KB3O5 (space group P21/c, monoclinic) by vdW-DF2 → energy of formation -2.62 eV per atom [lab value: K2B6O10 (phase not stated): formation enthalpy = -1107.4 kcal/mol (polycrystal, 298 K, solution calorimetry)]